Computed values

| Crystal | Symmetry | Case | Functional | Remark | Result | observed |
|---|---|---|---|---|---|---|
| Mo$_3$Ta$_4$ | #139 | +2% uniaxial deformation along [100] | r2SCAN-L | - | density of states within about 0.2 eV of the Fermi level 0.868 states/eV per atom; energy relative to the unstrained cell 4.012 meV/atom; uniaxial stress, positive in tension 4.407 GPa | - |
| AsCu$_3$Se$_4$ | #215 | - | r2SCAN | - | interband ε2 (3 eV) 7.5; interband ε2 (5 eV) 6.9 | - |
| V5Si3 | I4/mcm | dilute Ga solute | r2SCAN | it replaces Si | heat of solution at saturation 0.13 eV; change of volume 2.3 Å³ per solute atom | - |
| sphalerite zinc(II) selenide | - | zinc-site nickel | HSE06 | - | transition level above valence band (0/-1) 1.82 eV; transition level below conduction band (0/-1) 0.59 eV | ZnSe (F-43m): defect level above the valence band = 1.85 eV (for Ni, acceptor (-/0), substitutional on cation site) |
| lanthanum tantalate | #13 | at 600 kelvin | r2SCAN | - | lattice thermal conductivity (a) 3.5 W/(m K); lattice thermal conductivity (b) 2.6 W/(m K); lattice thermal conductivity (c) 3.5 W/(m K) | - |
| GaTeH | P1 | - | HSE06+D3(BJ) | - | volume 23.7 Å³/atom | - |
| Ba2SrMoO6 | C2/m | - | r2SCAN | - | mean Bader charge (Ba) 1.60 e; mean Bader charge (Sr) 1.58 e; mean Bader charge (Mo) 2.89 e; mean Bader charge (O) -1.28 e | - |
| SnSi5 | C2/m | - | r2SCAN | - | energy of formation 0.08 eV/atom | - |
| alpha-sodium monouranate | - | - | r2SCAN+rVV10 | - | computed band gap 2.13 eV | - |
| Au$_4$K$_2$MgS$_4$ | #72 | - | r2SCAN | - | energy above hull 0.0 meV/atom; cohesive energy 3.47 eV/atom; density 6.25 g/cm³; formation energy with spin-orbit coupling -0.829 eV/atom | - |
| Au$_5$Ga$_4$Sr$_2$ | #69 | - | r2SCAN | - | unscreened plasma energy of free electrons 4.43 eV; least unscreened plasma energy over polarisations 3.51 eV; lowest plasmon 12.02 eV; plasmonic quality −ε1/ε2 at 633 nm 0.79; sunlight absorbed by an opaque piece 32 %; daylight through a 10 nm film 33 % | - |
| Mn3PtPdNi7 | Pmmm | - | PBEsol | - | volume 11.7 Å³/atom | - |
| Ba$_{15}$O$_{128}$Sb$_2$Se$_{15}$V$_{32}$ | #6 | - | r2SCAN | - | volume 14.1 Å³/atom | - |
| Hf$_4$N$_8$Sc$_3$ | #166 | - | r2SCAN+rVV10 | - | volume 11.8 Å³/atom | - |
| B$_4$ScY | #71 | - | r2SCAN | - | energy of formation -0.72 eV/atom | - |
| FeNbTe$_3$ | #11 | at 600 kelvin | r2SCAN+rVV10 | - | lattice thermal conductivity within one 100 nm grain (a) 0.56 W/(m K); lattice thermal conductivity within one 100 nm grain (b) 3.0 W/(m K); lattice thermal conductivity within one 100 nm grain (c) 1.6 W/(m K) | - |
| Ba4CaMo3O12 | Immm | - | r2SCAN+U | - | bulk over shear modulus 1.68; longitudinal sound speed 6.44 km/s; transverse sound speed 3.71 km/s; mean sound speed 4.12 km/s; Debye temperature 507 K; minimum lattice thermal conductivity 1.3 W/(m K) | - |
| L21 AlCo$_2$Mn | - | (1 1 0) slab, 4.0 Å thick | LDA | doubtful: it includes the strain energy of another functional's geometry | surface energy 2.85 J/m2 | - |
| HfNW | #129 | - | r2SCAN+rVV10 | - | volume 13.1 Å³/atom | - |
| minrecordite C$_2$CaO$_6$Zn | - | - | GW (G₀W₀@r2SCAN) | - | computed least direct gap 8.53 eV; quasiparticle weight at valence top 0.80; quasiparticle weight at conduction bottom 0.84; computed band gap with spin-orbit coupling 7.53 eV; computed least direct gap with spin-orbit coupling 8.52 eV | - |
| Cs$_2$LiMnS$_4$ | #70 | - | r2SCAN+rVV10 | - | distance to the next valence band of its spin 0.01 eV | - |
| Cd$_2$SeTe(001) covered by VSi$_2$ | - | - | r2SCAN with HSE06 band edges | this method failed a lab check: a barrier's change between two contacts on one III–V crystal; this method failed a lab check: a barrier's change between two nitrides or other such compounds on Si or Ge | electron barrier 0.15 eV; hole barrier 0.95 eV | - |
| rocksaline MgMoN$_2$ | - | molybdenum monovacancy, at the defect's most favorable μ limit | r2SCAN with HSE06 band edges | further charges may be stable | formation energy with Fermi level at valence band top (charge -1) 5.75 eV; formation energy with Fermi level at valence band top (charge -2) 6.12 eV; formation energy with Fermi level at valence band top (charge -3) 7.04 eV; formation energy with Fermi level at valence band top (charge -4) 8.38 eV | - |
| In$_2$AsP(001) covered by PtSi | - | - | r2SCAN | - | interface energy 0.686 J/m² | - |